[r²SCAN] BaLaAu4 [P6/mmm]: unit cell volume = 159.2 Å³, number of atoms in the cell = 6
[rVV10] TaMoS2Se2 [Pmc21]: unit cell volume = 250.7 Å³, number of atoms in the cell = 12
[r²SCAN] Ba2ZnGe [R3m]: unit cell volume (hexagonal axes) = 458.9 Å³, number of formula units Z = 3
[r²SCAN+D3(BJ)-ATM] PdGaAl [I4mm]: unit cell volume (6 atoms) = 88.86 Å³, volume per atom = 14.81 Å³
[r²SCAN+rVV10] LaPaN2Se [P2/m]: unit cell volume = 194.3 Å³, number of formula units Z = 2, volume per atom = 19.43 Å³
[r²SCAN+rVV10] Fr5USe5 [C2/m]: unit cell volume (Z = 2) = 911.5 Å³
[r²SCAN] K2CaCu2Ge2Se6 [C2]: unit cell volume = 713.2 Å³, number of atoms in the cell = 26
[SevenNet-0 (machine-learned potential)] Ti4GaC2As [P-6m2]: unit cell volume (8 atoms) = 109.5 Å³, volume per atom = 13.69 Å³
[r²SCAN+U] Sr3NiO5 [I4/mmm]: unit cell volume = 609.5 Å³, number of atoms in the cell = 36
[Stillinger-Weber (force field)] HgCd3S3Te [Cm]: unit cell volume = 430.6 Å³, number of atoms in the cell = 16
[r²SCAN] RbAgC2 [P4/mmm]: unit cell volume = 107.0 Å³, number of formula units Z = 1, volume per atom = 26.76 Å³
[optPBE-vdW] PdPt2Cu [P4/mmm]: unit cell volume (4 atoms) = 59.62 Å³, volume per atom = 14.90 Å³
[r²SCAN+rVV10] C5H11Cl3GaN [P-1]: unit cell volume (42 atoms) = 484.3 Å³, volume per atom = 11.53 Å³
[HSE06] Zn3Ta2O8 [C2/c]: unit cell volume (Z = 4) = 643.2 Å³
[rVV10] C10H8Br2F2Sb2Pt [P-1]: unit cell volume = 340.5 Å³, number of atoms in the cell = 25
[HSE06] MgZnAl2GeTe3 [Pmc21]: unit cell volume (16 atoms) = 462.6 Å³
[PBEsol] InAl4Sb2As3 [I-4m2]: unit cell volume = 526.2 Å³, number of formula units Z = 2, volume per atom = 26.31 Å³
[PET-OMat-S (machine-learned potential)] Ni3S2 [R32]: unit cell volume (hexagonal axes, 15 atoms) = 200.4 Å³
[r²SCAN] Zr4PdSn [P4/mcc]: unit cell volume = 259.9 Å³, number of formula units Z = 2
[HSE06] SrHgO2 [R-3m]: unit cell volume (hexagonal axes, 12 atoms) = 247.0 Å³
[PBEsol] Al2S3 [I41md] (remark: doubtful: two programs disagree under PBEsol): unit cell volume (20 atoms) = 471.7 Å³, volume per atom = 23.59 Å³
[r²SCAN] LaThB2C2 [P21/m]: unit cell volume = 192.2 Å³, number of formula units Z = 2
[r²SCAN] CuS [P63mc]: unit cell volume = 276.0 Å³, number of atoms in the cell = 16
[r²SCAN+rVV10] Ba3Sn2As4 [P21/c]: unit cell volume (Z = 4) = 1181 Å³